First-principles data

Q: What does r2SCAN meta-GGA give for Al2Ir2Ni2MnTi (P-4m2)?
A: The interband contribution to ε_2 at 0.5 eV is 23, the interband contribution to ε_2 at 0.75 eV is 15, the interband contribution to ε_2 at 1 eV is 17, the interband contribution to ε_2 at 1.25 eV is 23, the interband contribution to ε_2 at 1.5 eV is 22 and the interband contribution to ε_2 at 2 eV is 25.

Q: What does r2SCAN meta-GGA give for Ga3NiLa3Ge2 (P-62m)?
A: The interband contribution to ε_2 at 0.5 eV is 25, the interband contribution to ε_2 at 0.75 eV is 23, the interband contribution to ε_2 at 1 eV is 26, the interband contribution to ε_2 at 1.25 eV is 23, the interband contribution to ε_2 at 1.5 eV is 30 and the interband contribution to ε_2 at 2 eV is 29.

Q: What does r²SCAN+rVV10 give for Pd2SbTe2 (P6_3/mmc)?
A: The interband contribution to ε_2 at 0.5 eV is 52, the interband contribution to ε_2 at 0.75 eV is 53, the interband contribution to ε_2 at 1 eV is 72, the interband contribution to ε_2 at 1.25 eV is 46, the interband contribution to ε_2 at 1.5 eV is 23 and the interband contribution to ε_2 at 2 eV is 21.

Q: What does r2SCAN meta-GGA give for TaPd2Cu (Pmmn)?
A: The interband contribution to ε_2 at 3 eV is 19 and the interband contribution to ε_2 at 5 eV is 11.

Q: What does r2SCAN meta-GGA give for CaLaAgGe (F-43m)?
A: The interband contribution to ε_2 at 3 eV is 8.5 and the interband contribution to ε_2 at 5 eV is 6.9.

Task: estimate the r2SCAN meta-GGA result for Sc2VB6 (P6/mmm).
Answer: interband contribution to ε_2 at 0.5 eV 15, interband contribution to ε_2 at 0.75 eV 12, interband contribution to ε_2 at 1 eV 20, interband contribution to ε_2 at 1.25 eV 22, interband contribution to ε_2 at 1.5 eV 22 and interband contribution to ε_2 at 2 eV 18

Task: estimate the r2SCAN meta-GGA result for GaAu2BaGe (I-4m2).
Answer: interband contribution to ε_2 at 3 eV 6.3 and interband contribution to ε_2 at 5 eV 5.7

Q: What does r2SCAN meta-GGA give for Ga2Ti6C (P4/mmm)?
A: The interband contribution to ε_2 at 0.5 eV is 44, the interband contribution to ε_2 at 0.75 eV is 35, the interband contribution to ε_2 at 1 eV is 29, the interband contribution to ε_2 at 1.25 eV is 26, the interband contribution to ε_2 at 1.5 eV is 21 and the interband contribution to ε_2 at 2 eV is 21.

Task: estimate the r2SCAN meta-GGA result for Pd2PrGe (Pnma).
Answer: interband contribution to ε_2 at 3 eV 13 and interband contribution to ε_2 at 5 eV 7.4

Q: What does r2SCAN meta-GGA give for Sc8CP3Te4 (R-3m)?
A: The interband contribution to ε_2 at 0.5 eV is 6.2, the interband contribution to ε_2 at 0.75 eV is 2.6, the interband contribution to ε_2 at 1 eV is 4.3, the interband contribution to ε_2 at 1.25 eV is 6.2, the interband contribution to ε_2 at 1.5 eV is 7.6 and the interband contribution to ε_2 at 2 eV is 8.8.

Task: estimate the r2SCAN meta-GGA result for Zn5Ag6Cu (Immm).
Answer: interband contribution to ε_2 at 0.5 eV 41, interband contribution to ε_2 at 0.75 eV 10, interband contribution to ε_2 at 1 eV 4.2, interband contribution to ε_2 at 1.25 eV 2.2, interband contribution to ε_2 at 1.5 eV 1.6 and interband contribution to ε_2 at 2 eV 3.8

Q: What does r2SCAN meta-GGA give for Ni3MgLa3 (Cmcm)?
A: The interband contribution to ε_2 at 0.5 eV is 74, the interband contribution to ε_2 at 0.75 eV is 51, the interband contribution to ε_2 at 1 eV is 42, the interband contribution to ε_2 at 1.25 eV is 29, the interband contribution to ε_2 at 1.5 eV is 25 and the interband contribution to ε_2 at 2 eV is 22.

Q: What does r2SCAN meta-GGA give for CuGe2SiP4 (I-42m)?
A: The interband contribution to ε_2 at 3 eV is 14 and the interband contribution to ε_2 at 5 eV is 13.

Task: estimate the r2SCAN meta-GGA result for OsRuGd2P2O2 (P-4m2).
Answer: interband contribution to ε_2 at 0.5 eV 0.89, interband contribution to ε_2 at 0.75 eV 2.8, interband contribution to ε_2 at 1 eV 3.8, interband contribution to ε_2 at 1.25 eV 3.8, interband contribution to ε_2 at 1.5 eV 4.8 and interband contribution to ε_2 at 2 eV 15

Q: What does r2SCAN meta-GGA give for Pt4Mg7Y3 (C2/m)?
A: The interband contribution to ε_2 at 3 eV is 7.4 and the interband contribution to ε_2 at 5 eV is 4.7.

Q: What does r2SCAN meta-GGA give for Ti6GaP2 (P-62m)?
A: The interband contribution to ε_2 at 3 eV is 17 and the interband contribution to ε_2 at 5 eV is 7.7.

Task: estimate the r2SCAN meta-GGA result for DyGa2 (P6/mmm).
Answer: interband contribution to ε_2 at 0.5 eV 9.5, interband contribution to ε_2 at 0.75 eV 8.4, interband contribution to ε_2 at 1 eV 7.0, interband contribution to ε_2 at 1.25 eV 10, interband contribution to ε_2 at 1.5 eV 16 and interband contribution to ε_2 at 2 eV 13

Q: What does r2SCAN meta-GGA give for SrBaGe3 (Cmcm)?
A: The interband contribution to ε_2 at 0.5 eV is 15, the interband contribution to ε_2 at 0.75 eV is 18, the interband contribution to ε_2 at 1 eV is 16, the interband contribution to ε_2 at 1.25 eV is 13, the interband contribution to ε_2 at 1.5 eV is 15 and the interband contribution to ε_2 at 2 eV is 10.

Task: estimate the r2SCAN meta-GGA result for Sc2HfNi4Ge4 (Immm).
Answer: interband contribution to ε_2 at 3 eV 14 and interband contribution to ε_2 at 5 eV 10

Task: estimate the r2SCAN meta-GGA result for Sn3CuCa (Cmmm).
Answer: interband contribution to ε_2 at 0.5 eV 81, interband contribution to ε_2 at 0.75 eV 40, interband contribution to ε_2 at 1 eV 30, interband contribution to ε_2 at 1.25 eV 22, interband contribution to ε_2 at 1.5 eV 23 and interband contribution to ε_2 at 2 eV 23

Task: estimate the r2SCAN meta-GGA result for Ir3Ni2Sr (P6/mmm).
Answer: interband contribution to ε_2 at 0.5 eV 91, interband contribution to ε_2 at 0.75 eV 65, interband contribution to ε_2 at 1 eV 62, interband contribution to ε_2 at 1.25 eV 41, interband contribution to ε_2 at 1.5 eV 36 and interband contribution to ε_2 at 2 eV 30

Q: What does r2SCAN meta-GGA give for Ga2Zn2Mg7 (C2/m)?
A: The interband contribution to ε_2 at 0.5 eV is 155, the interband contribution to ε_2 at 0.75 eV is 97, the interband contribution to ε_2 at 1 eV is 79, the interband contribution to ε_2 at 1.25 eV is 53, the interband contribution to ε_2 at 1.5 eV is 40 and the interband contribution to ε_2 at 2 eV is 21.

Task: estimate the r2SCAN meta-GGA result for Ga2Au2Mg2Y (R-3m).
Answer: interband contribution to ε_2 at 3 eV 11 and interband contribution to ε_2 at 5 eV 7.5

Task: estimate the r2SCAN meta-GGA result for AgMg2Ge2 (P4/mbm).
Answer: interband contribution to ε_2 at 3 eV 17 and interband contribution to ε_2 at 5 eV 5.5